Simulation summary

[r2SCAN] orthorhombic ScPdZn2 (Cmcm): Sc-site V_zz = 2.95 ×10²¹ V/m², η of the EFG at Sc = 0.68, absolute value of eQV_zz/h at the scandium nucleus = 15.7 MHz, highest zero-field quadrupole resonance frequency of the Sc nuclei = 3.20 MHz, Pd-site V_zz = 9.59 ×10²¹ V/m², η of the EFG at Pd = 0.40
[vdW-DF3-opt1] trigonal In6N2P3As (P3m1), O-for-N substitution (site 2 of 2), 1 in 8: calculated HOMO-LUMO gap = 0.000 eV
[r2SCAN] hexagonal La4NS3Cl3 (P6_3mc), at 300 K: ω at 50% κ_ph accumulation (100 nm grains) = 39 cm⁻¹, ω at 90% κ_ph accumulation (100 nm grains) = 245 cm⁻¹
[r2SCAN] tetragonal YZrFe4Si4 (P4/mmm): ε″ (interband, 0.5 eV) = 58, ε″ (interband, 0.75 eV) = 37, ε″ (interband, 1 eV) = 30, ε″ (interband, 1.25 eV) = 25, ε″ (interband, 1.5 eV) = 21, ε″ (interband, 2 eV) = 16
[r2SCAN] triclinic Sr3Ca2(PO4)3F (P1): electron band mass = 0.52 m0
[r2SCAN] monoclinic Pb3GeSSe3 (Cm), on the lattice of Pb3SnSSe3: minimum optical phonon frequency ω_min at the Γ point (imaginary modes negative) = -54.33 cm⁻¹
[r2SCAN] trigonal LaInGa (P3m1): shortest In–Ga bond length = 2.65 Å, shortest La–Ga bond length = 3.27 Å
[r2SCAN] monoclinic ScHfAg (C2/m): optical absorption per unit volume of a small spherical particle in water between 400 and 700 nm = 16 μm²/μm³, optical absorption per unit volume of a small spherical particle in water between 700 and 1350 nm = 4.3 μm²/μm³